Computed values

EAM (force field) predicts that Fe4PtNi3 (C2/m) has a cell volume V (16 atoms) of 183.1 Å³.
r2SCAN gives CaAg2WS4 (P1) a conventional cell volume (64 atoms) of 1444 Å³.
HISS predicts that Tl3Bi3Te5Se (Cm) has a volume of the conventional unit cell of 832.1 Å³ and a number of formula units Z of 2.
MACE-MPA-0+D3(BJ) (machine-learned potential) predicts that In3Al3P3Sb2As (P31m) has a volume of the unit cell of 308.4 Å³ and a number of atoms in the cell of 12.